Computed values

| Compound | Symmetry | Method | Remark | Result |
|---|---|---|---|---|
| ZrTiFe2 | P4/mmm, tetragonal | r²SCAN | - | E_above_hull 118 meV atom⁻¹; cohesive energy per atom 5.00 eV/atom; DOS at EF 0.69 per eV per atom; γ_bare 6.52 mJ/(mol K²); ρ 6.86 g/cc |
| a-W35Ni25B15P25 | - | r²SCAN | a learned potential made the glass | electronic density of states at the Fermi energy 0.44 per eV per atom; band-structure Sommerfeld coefficient γ_band 1.2 ×10⁻⁴ k_B/K per atom |